Simulation summary

## Ti₅Al₂C₃ (0001)/TcP₃ (100)
r2SCAN+rVV10 with HSE06 band edges results
remark: this method failed a lab check: a barrier's change between two metals on one substrate
barrier height Φ_Bn: 0.39 eV
barrier height Φ_Bp: 0.56 eV

## hafnium digermanide contact to cadmium telluride (110)
r2SCAN with HSE06 band edges results
remark: this method failed a lab check: a barrier's change between two contacts on one III–V crystal; this method failed a lab check: a barrier's change between two nitrides or other such compounds on Si or Ge
barrier height Φ_Bn: 0.30 eV
barrier height Φ_Bp: 0.95 eV